We ran r2SCAN+U on SrMn2(PO4)2 (No. 148) and found that its vib. free energy (50 K) is 81 meV/atom, its vib. free energy (100 K) is 79 meV/atom, its vib. free energy (200 K) is 70 meV/atom, its vib. free energy (298 K) is 53 meV/atom, its vib. free energy (600 K) is -30 meV/atom and its vib. free energy (1000 K) is -194 meV/atom.
We ran hybrid DFT (HSE06) on ordered Cd0.4Hg0.4Zn0.2Se (No. 8) and found that its cell volume per atom is 27.9 A^3/atom.
We ran DFT (r2SCAN) on InLaCuGa2 (No. 119) and found that its volumetric mass density is 7.351 g/cm3, its ⟨dNN⟩ is 2.709 Å, its cell parameter a is 4.321 Å, its cell parameter along the c axis is 11.05 Å and its In-site bond length averaged over the 4 nearest neighbours is 2.643 Å.
We ran DFT (r2SCAN) on ordered Sn0.5Ge0.5F3 (No. 225) (remark: has imaginary modes) and found that its most negative phonon frequency is -62 cm^-1, its highest lattice vibrational frequency is 648 cm^-1 and its maximum longitudinal phonon frequency at the Gamma point is 640 cm^-1.
When KHo2CuSe4 (No. 63) (at 600 K) is calculated with r2SCAN+rVV10, the median free path of the heat carriers is 14 nm, the median group velocity vg of the heat carriers is 1.8 km s⁻¹ and the median lifetime of heat-carrying phonons is 7.0 ps.
When TiV2O7 (No. 2) is calculated with r2SCAN+U, the calculated direct band gap is 2.70 eV.
We ran r2SCAN+rVV10 with HSE06 band edges on Fm-3m PbS(100) on I4/mmm Sr2TiO4(001) and found that its VBO (PbS − Sr2TiO4) is 1.96 eV.
We ran DFT (r2SCAN) on Rb4Zn3F10 (I4/mmm) and found that its electron occupation of the 4p subshell per rubidium atom is 6.0, its occupied Rb 4p band center relative to the valence band maximum is -7.81 eV, its electron occupation of the 3d subshell per zinc atom is 10, its occupied Zn 3d band center relative to the valence band maximum is -3.24 eV, its electron occupation of the 2p subshell per fluorine atom is 5.8 and its occupied F 2p band center relative to the valence band maximum is -2.27 eV.
When Cu7Sn (Fm-3m) is calculated with DFT (PBEsol), the frequency of the lowest Γ-point optical mode (negative values denote imaginary frequencies) is 82.60 cm^-1.
When the orthorhombic InOF (101)/orthorhombic Zn2SnO4 (100) [spinel (110)] interface is calculated with r2SCAN+rVV10, the work of separation (WoS) is 1.61 J m⁻², the minimum distance across the interface d_min is 1.98 Å and the dipole potential step across the interface is 0.58 eV.
When CaNiTi2O6 (No. 15) is calculated with r2SCAN+U, the C11 is 178 GPa, the C12 is 71.4 GPa, the C13 is 38.7 GPa, the C22 is 175 GPa, the C23 is 26.2 GPa and the C33 is 50.4 GPa.
We ran r2SCAN with HSE06 band edges on a substitutional nitrogen impurity at the oxygen site in Ca2Ge7O16 (No. 117) (site 8i at 0.07 0.86 0.34) and found that its (0/-1) acceptor level above the valence band is 2.61 eV and its (0/-1) acceptor level below the conduction band is 2.44 eV.
We ran r2SCAN+rVV10 on C18H16N2 (No. 2) and found that its ΔE(VB1–VB2) is 0.06 eV.
When SrCa2MgAu4 (No. 166) is calculated with DFT (r2SCAN), the calculated VBM–CBM gap is 0.00 eV.
When Cs2AuNbS4 (No. 70) is calculated with r2SCAN+rVV10, the energy above the ground-state hull is 14 meV/atom, the cohesive energy is 4.23 eV atom⁻¹, the volumetric mass density is 4.62 g/cm3 and the ΔHf (incl. SOC) is -1.179 eV atom⁻¹.
When forsterite (Mg2SiO4) is calculated with hybrid DFT (HSE06), the heat of formation is -2.93 eV atom⁻¹. As measured, Mg2SiO4 (Pnma) has a formation enthalpy of -2177 kJ/mol (forsterite, 298.15 K).
When CaMg3Hf4Co6 (No. 6) is calculated with PET-OMat-S (machine-learned potential), the frequency of the lowest Γ-point optical mode (negative values denote imaginary frequencies) is 54.94 cm^-1.
We ran CHGNet 0.3.0 (machine-learned potential) on δ′-NbN (No. 194) (+1.5% uniaxial strain along [1-100]) and found that its frequency of the lowest Γ-point optical mode (negative values denote imaginary frequencies) is 80.63 cm^-1.
We ran DFT (r2SCAN) on Ba6O5F (No. 12) and found that its imaginary part of the interband dielectric function at 0.5 eV is 0.72, its imaginary part of the interband dielectric function at 0.75 eV is 0.24, its imaginary part of the interband dielectric function at 1 eV is 0.14, its imaginary part of the interband dielectric function at 1.25 eV is 0.09, its imaginary part of the interband dielectric function at 1.5 eV is 0.07 and its imaginary part of the interband dielectric function at 2 eV is 0.08.
When Mo2Rh5Pt5 (No. 12) is calculated with DFT (r2SCAN), the C44 is 182 GPa, the C55 is 154 GPa, the C66 is 160 GPa, the C15 is -0.8 GPa, the C25 is -2.1 GPa and the C35 is -0.4 GPa.
When Rb3Al2Bi3 (No. 63) is calculated with r2SCAN + spin-orbit coupling, the spin-orbit-induced spin splitting in the valence band is 0.00 meV, the valence-band linear Rashba/Dresselhaus spin-splitting coefficient is 0.00 eV Å, the conduction-electron spin splitting is 0.00 meV and the spin-splitting coefficient α for conduction electrons is 0.00 eV Å.
When a substitutional aluminum impurity at the zinc site in ordered Hg0.25Zn0.75Se (No. 31) (site 2a at 0 0.83 0.49) is calculated with r2SCAN+rVV10 with HSE06 band edges, the (+1/0) donor level above the valence band is 1.68 eV and the (+1/0) donor level below the conduction band is 0.01 eV.
We ran vdW-DF-cx on Rb4Ge(P2S6)2 (No. 15) and found that its cell parameter a is 12.166 Å, its lattice parameter b is 7.997 Å, its cell parameter along the c axis is 23.614 Å and its angle between the a and c axes is 100.21 deg.
We ran r2SCAN+rVV10 on CuAsS (No. 166) and found that its dip position in the reflection spectrum is 620 nm and its dip reflectivity R_dip is 16 %.